Simulation summary

Compound  Space group  Theory  Volume of the conventional unit cell (40 atoms) [Å³]
C8H26Al2N4  P-1, No. 2  r2SCAN+D3(BJ)  326.5